First-principles data

Calculations on Sc3FeC4 (Immm, No. 71) with PBEsol+DMFT yield an electronic specific-heat coefficient γ of 10.632 mJ/(mol K²). When it is measured, the Sommerfeld coefficient is 16.96 mJ/(mol K²) (from linear C/T vs T^2 fit between 7 and 14 K, specific heat).
With PBEsol+DMFT, we obtain for PdPtNi2 (P4/mmm) an electronic specific-heat coefficient γ of 38.948 mJ/(mol K²).
Calculations on TaNb2W3 (P4/mmm, No. 123) with PBEsol+DMFT yield an electronic specific-heat coefficient γ of 9.456 mJ/(mol K²).
With PBEsol+DMFT, we obtain for bcc Cr ((001) plane strained biaxially by -0.5%) an electronic specific-heat coefficient γ of 1.870 mJ/(mol K²). In experiments on unstrained Cr (bcc, Im-3m), the Sommerfeld coefficient is 1.4 mJ/(mol K²).
Calculations on TiVS4 (P-3m1, No. 164) with PBEsol+DMFT yield an electronic specific-heat coefficient γ of 18.840 mJ/(mol K²).
Calculations on C15 ScNi2 (-1% axial strain in the [001] direction) with PBEsol+DMFT yield an electronic specific-heat coefficient γ of 4.881 mJ/(mol K²).
With PBEsol+DMFT, we obtain for Hf4CoGa (P4/mcc, No. 124) an electronic specific-heat coefficient γ of 19.452 mJ/(mol K²).
Calculations on Ti2TaIr (P4/mmm, No. 123) with PBEsol+DMFT yield an electronic specific-heat coefficient γ of 10.208 mJ/(mol K²).
Calculations on LaRuCo2 (C2/m, No. 12) with PBEsol+DMFT yield an electronic specific-heat coefficient γ of 16.724 mJ/(mol K²).
Calculations on VCo2Zn (Fm-3m, No. 225) with PBEsol+DMFT yield an electronic specific-heat coefficient γ of 17.904 mJ/(mol K²).
With PBEsol+DMFT, we obtain for Hf3TiV6Mo4 (Cm) an electronic specific-heat coefficient γ of 58.23 mJ/(mol K²).
Calculations on Hf2MoIn (P4/mmm, No. 123) with PBEsol+DMFT yield an electronic specific-heat coefficient γ of 5.596 mJ/(mol K²).
Calculations on Co2PtNi (Pmma, No. 51) (4 GPa) with PBEsol+DMFT yield an electronic specific-heat coefficient γ of 62.84 mJ/(mol K²).
Calculations on Ru4Ni5 (I4/mmm) with PBEsol+DMFT yield an electronic specific-heat coefficient γ of 45.045 mJ/(mol K²).
With PBEsol+DMFT, we obtain for TiPt3In2 (P4/mmm, No. 123) an electronic specific-heat coefficient γ of 5.100 mJ/(mol K²).
Calculations on NbMoB4 (P6/mmm) (2 + 2 superlattice) with PBEsol+DMFT yield an electronic specific-heat coefficient γ of 6.276 mJ/(mol K²).
With PBEsol+DMFT, we obtain for Cu2C3S3 (P-1, No. 2) an electronic specific-heat coefficient γ of 4.704 mJ/(mol K²).
With PBEsol+DMFT, we obtain for TaW4MoN6 (P-6m2, No. 187) ((11-20) plane strained biaxially by +3%) an electronic specific-heat coefficient γ of 15.14 mJ/(mol K²).
With PBEsol+DMFT, we obtain for Ti4AuGa3 (P4/mmm, No. 123) an electronic specific-heat coefficient γ of 21.752 mJ/(mol K²).
With PBEsol+DMFT, we obtain for Rh2CuGe (P4/mmm, No. 123) an electronic specific-heat coefficient γ of 7.024 mJ/(mol K²).
With PBEsol+DMFT, we obtain for β′-NbRu an electronic specific-heat coefficient γ of 6.554 mJ/(mol K²).
Calculations on a 2D form of TiCo2Se3 (P2_1/m, No. 11) (2 ML) with PBEsol+DMFT yield an electronic specific-heat coefficient γ of 64.98 mJ/(mol K²).
With PBEsol+DMFT, we obtain for the (001) surface of TiNb2Ge6 (C222) (6.8 Å film) an electronic specific-heat coefficient γ of 22.284 mJ/(mol K²).
Calculations on Pt2NiAgCo8 (P2/m, No. 10) (+2% axial strain in the [010] direction) with PBEsol+DMFT yield an electronic specific-heat coefficient γ of 256.2 mJ/(mol K²).
Calculations on V2Pt2Se5Te3 (P3m1, No. 156) (cell parameters taken from Ta2Pt2Se5Te3) with PBEsol+DMFT yield an electronic specific-heat coefficient γ of 72.89 mJ/(mol K²).
With PBEsol+DMFT, we obtain for TaNbCN (P2_1/m, No. 11) an electronic specific-heat coefficient γ of 2.380 mJ/(mol K²).
Calculations on Ca2Ni2O5 (P4/mmm, No. 123) with PBEsol+DMFT yield an electronic specific-heat coefficient γ of 23.670 mJ/(mol K²).
With PBEsol+DMFT, we obtain for Ag2Ru5 (I4/mmm, No. 139) an electronic specific-heat coefficient γ of 19.852 mJ/(mol K²).
With PBEsol+DMFT, we obtain for MgTi2Pt2 (Immm) (on the lattice of MgSc2Pt2) an electronic specific-heat coefficient γ of 28.385 mJ/(mol K²).
With PBEsol+DMFT, we obtain for a (110) surface slab of Zr3Fe2Rh (approx. thickness: 9 Å, orientation: {110} (parent cubic basis), substitution: Ru for outermost Fe) an electronic specific-heat coefficient γ of 12.108 mJ/(mol K²).
With PBEsol+DMFT, we obtain for FeB2 (R-3m, No. 166) an electronic specific-heat coefficient γ of 5.241 mJ/(mol K²).
With PBEsol+DMFT, we obtain for Pt3Ni2Au (P4/mmm) (at 7.5 GPa) an electronic specific-heat coefficient γ of 36.888 mJ/(mol K²).